First-principles data

| Compound | Space group | Case | Method | Remark | Result |
|---|---|---|---|---|---|
| Sr2RhPt3Zn4 | P-4m2 | - | r2SCAN | - | hyperbolic bandwidth 0.00 eV; mean imaginary part of the interband dielectric function from 800 to 2500 nm 34 |
| LiNaGeTeO$_6$ | No. 146 | +2% biaxial strain in the (0001) plane | r2SCAN | - | energy relative to the unstrained structure 9.350 meV/atom; mean in-plane stress σ$_∥$ (positive = tensile) 6.760 GPa |
| CuHoSb$_2$ | No. 129 | - | r2SCAN | - | plasma frequency 5.1 eV; root-mean-square Fermi velocity 0.87 ×10⁶ m/s; Fermi-level density of states g(E$_F$) summed over spin 0.30 per eV per atom; EPC constant λ 0.42; transport electron-phonon coupling constant 0.47; phonon energy at which the cumulative transport electron-phonon coupling reaches half its total 12 meV |
| ZnHg$_2$PbF$_8$ | No. 10 | - | r2SCAN | - | ΔE$_f$ -2.05 eV per atom |
| Sn$_2$Mn$_3$Co$_3$O$_{16}$ | No. 8 | - | r²SCAN+U | - | second-order elastic constant C$_{44}$ 59.8 GPa; second-order elastic constant C$_{55}$ 59.8 GPa; second-order elastic constant C$_{66}$ 92.2 GPa; second-order elastic constant C$_{15}$ -2.1 GPa; second-order elastic constant C$_{25}$ -1.3 GPa; second-order elastic constant C$_{35}$ 1.0 GPa |
| Cu$_2$Bi$_5$Cs$_3$S$_{10}$ | No. 58 | - | r²SCAN+rVV10 | - | second-order elastic constant C$_{11}$ 63.4 GPa; second-order elastic constant C$_{12}$ 18.9 GPa; second-order elastic constant C$_{13}$ 30.8 GPa; second-order elastic constant C$_{22}$ 48.3 GPa; second-order elastic constant C$_{23}$ 17.3 GPa; second-order elastic constant C$_{33}$ 84.1 GPa |
| Ho3TaO7 | C2221 | - | r2SCAN | - | B/G ratio 1.72; speed of sound (longitudinal) 5.53 km/s; S-wave velocity V$_S$ 3.17 km/s; mean acoustic wave velocity 3.52 km/s; Θ$_D$ 445 K; amorphous limit of the lattice thermal conductivity 1.2 W/m-K |
| AlRu$_3$Ti$_4$ | No. 123 | - | PET-OMAD-S (machine-learned potential) | - | C44 87.43 GPa; ν$_H$ 0.290; longitudinal wave velocity of the polycrystalline aggregate 6.160 km/s; transverse wave speed c$_T$ in a polycrystalline solid 3.352 km/s; Θ$_D$ (elastic) 456.7 K |
| palmierite-type Nb$_2$Ba$_3$O$_8$ | - | - | r2SCAN | - | magnetization M 0.00 Bohr magnetons per atom |
| Co$_2$SrSi | No. 166 | - | r²SCAN + spin-orbit coupling | - | orbital moment μ$_L$ of Co for spins parallel to the c axis 0.050 Bohr magnetons; Co orbital magnetic moment (spin quantization axis along a) 0.062 Bohr magnetons |
| Zn$_4$Au$_4$La$_2$MgLi | No. 12 | - | r2SCAN | - | transverse wave speed c$_T$ in a polycrystalline solid 1.221 km/s; Θ$_D$ (elastic) 151.6 K |
| Zn$_3$Se$_2$S(13$\bar{3}$) slab | No. 9 | - | r2SCAN | - | γ$_{surf}$ 0.46 J m⁻² |
| ZrTeS$_4$ | No. 12 | - | r²SCAN+rVV10 | - | m$_h$* (3° from c) 0.16 mₑ; effective hole mass parallel to b 0.41 mₑ; valence-band hole effective mass at an angle of 3° to the reciprocal axis a* 0.88 mₑ |
| ordered Hf$_{0.25}$Zr$_{0.75}$O$_2$ | No. 121 | - | r2SCAN | - | percent a-axis strain at 1% volumetric strain 0.24; Δc/c (%) per 1% ΔV/V 0.51 |
| PdCo$_2$Se$_6$ | No. 12 | - | r²SCAN+rVV10 | elastically unstable | second-order elastic constant C$_{11}$ 69.1 GPa; second-order elastic constant C$_{12}$ 53.0 GPa; second-order elastic constant C$_{13}$ 32.1 GPa; second-order elastic constant C$_{22}$ 136 GPa; second-order elastic constant C$_{23}$ 75.5 GPa; second-order elastic constant C$_{33}$ 128 GPa |
| Pt$_3$LuGe | No. 99 | - | r²SCAN-L | - | ΔE$_f$ -0.87 eV per atom |